Compound & Symmetry & Functional & Result \\
\hline
CoLa$_2$BaO$_5$ & P4/mbm & r²SCAN & unit-cell volume 269.5 Å³; number of formula units Z 2; volume per atom 14.97 Å³ \\
γ-In$_2$Se$_3$ & - & r²SCAN+rVV10 & unit-cell volume (Z = 6) 866.4 Å³ \\
Zr6Al2N & Fm-3m & r²SCAN & unit-cell volume 697.3 Å³; number of atoms in the cell 36 \\
InRh$_3$Hf$_2$ & P$\bar{3}$m1 & r²SCAN & cell volume 203.4 Å³; number of formula units Z 2 \\
Ge$_4$C & R3m & GGA-PBEsol & cell volume V (hexagonal axes, 30 atoms) 549.2 Å³ \\
Pt$_5$Fe$_3$ & Pm & EAM (force field) & cell volume 107.4 Å³; number of atoms in the cell 8 \\
MnNa$_8$O & P$\bar{3}$m1 & r²SCAN & unit-cell volume 611.0 Å³; number of formula units Z 2 \\
InLaBa$_3$P$_4$ & R3m & r²SCAN & volume of the conventional unit cell (hexagonal axes) 858.1 Å³; number of formula units Z 3; volume per atom 31.78 Å³ \\